Calculated properties

| Formula | Symmetry | Theory | Log moment slope with log volume | Hydrostatic bulk modulus [GPa] |
|---|---|---|---|---|
| LaMgMnSi2 | I-4m2 | r2SCAN | 0.52 | 78.6 |